Calculated properties

Task: estimate the r²SCAN + spin-orbit coupling result for monoclinic AgZnGaSe3 in Cm (remark: The undoped crystal's own electrons and holes change the coefficient by 10 μV/K or more up to 10¹⁸ per cm³ at 600 K and up to 10¹⁹ at 900 K, and the second set's often at heavier doping and lower temperature too. Those values, of which some even have their sign reversed, hang on the gap, and on giving electrons and holes the same relaxation time. r2SCAN usually makes a gap too narrow. HSE06 gives these bands a gap of 1.14 eV).
Answer: intrinsic Seebeck coefficient at 600 K with DOS scattering -451 μV/K and intrinsic Seebeck coefficient at 900 K with DOS scattering -294 μV/K